1. hexagonal Sn<sub>3</sub>Pd<sub>2</sub>Y<sub>3</sub> (P-62m): PBEsol unit-cell volume (Z = 1) 181.8 Å³, volume per atom 22.73 Å³
2. trigonal WV<sub>2</sub>TaCN<sub>3</sub> (P3m1): PBE unit cell volume (8 atoms) 78.27 Å³